Simulation summary

formula  space group  system  theory  remark  result  experiment
FeO8Pa2Pb  I-4  -  DFT (r2SCAN)  -  minimum Fe–O interatomic distance 1.94 Å; minimum Pa–O interatomic distance 2.18 Å; minimum Pb–O interatomic distance 2.24 Å  -
cubic LaAlO3(110)/rhombohedral MnTiO3(10-14)  -  -  r2SCAN+rVV10  -  interfacial work of separation 1.91 J m-2; minimum interfacial distance 1.92 Å; interface dipole potential -0.35 eV  -
SbSiTi(100) slab  P4/nmm  d_slab = 7.2 Å  DFT (PBEsol)  -  vacuum work function 4.28 eV  -
AsCa  P-62m  -  hybrid DFT (HSE06)  -  calculated E_g^dir 1.60 eV; calculated band gap in the presence of spin-orbit coupling 0.29 eV; calculated minimum direct band gap with spin-orbit coupling 1.48 eV  -
Ba5B4O10F2  C2/c  at 300 K  DFT (r2SCAN)  -  wavenumber below which vibrational modes carry 50% of the heat current 37 cm-1  -
ScAlO3  P21/m  -  DFT (r2SCAN)  -  B/G 2.06; longitudinal acoustic velocity 8.85 km/s; transverse sound velocity 4.81 km/s; average elastic wave velocity v_m 5.36 km/s; characteristic Debye temperature Θ 701 K; minimal lattice thermal conductivity (k_min) 2.0 W m⁻¹ K⁻¹  ScAlO3 (perovskite, Pnma): longitudinal speed of sound = 10.08 km/s (isotropic aggregate value), transverse speed of sound = 5.72 km/s (isotropic aggregate)
Cu7In3Y2  P2/m  -  DFT (r2SCAN)  -  Y-4d N(E_F) per eV per Y atom 0.89; Cu-3d N(E_F) per eV per Cu atom 0.11; In-5s N(E_F) per eV per In atom 0.040; In-5p N(E_F) per eV per In atom 0.46  -
Mg2PtSi  P63/mmc  neutral point defect v_{Pt}, Pt-rich limit  DFT (r2SCAN)  -  unrelaxed E_form 4.56 eV  -
Al3La3NiSi2  P-62m  -  DFT (r2SCAN)  -  average QTAIM charge of La 1.31 e; average QTAIM charge of Ni -1.46 e; average QTAIM charge of Al 0.34 e; average QTAIM charge of Si -1.75 e  -
Ag2CeK2S4  C2/m  -  DFT (r2SCAN)  doubtful  hole effective mass (harmonic mean over directions) 1.147 m_0  -
La2CoIr4As3  P-4m2  -  DFT (r2SCAN)  -  5d orbital population per La atom (occupied states) 2.3; occupied La 5d band center relative to the Fermi level -3.15 eV; 4f orbital population per La atom (occupied states) 0.2; occupied La 4f band center relative to the Fermi level -2.16 eV; 3d orbital population per Co atom (occupied states) 7.5; occupied Co 3d band center relative to the Fermi level -3.39 eV  -
NaHSO4·H2O  Cc  -  DFT (r2SCAN)  -  G-modulus 13.7 GPa; Young's modulus (Y) 35.5 GPa; Poisson ratio (ν) 0.29; theoretical density 2.15 g/cm3; bulk modulus of elasticity 27.7 GPa; A^U 0.90  density = 2100 kg/m³ (298 K)